Mg4Zn4TeSSe6 in Cm was studied in SevenNet-0 (machine-learned potential), where its unit cell volume equals 817.1 Å³ and its number of formula units Z equals 2.
β-Ga$_2$O$_3$ was studied in PET-MAD-S 1.6 (machine-learned potential), where its unit cell volume (Z = 4) equals 210.1 Å³.